r²SCAN+rVV10 predicts that Yb3P2S8 [P-3m1] has an average Bader volume of Yb of 16.2 Å³, an average Bader volume of P of 11.1 Å³ and an average Bader volume of S of 31.7 Å³.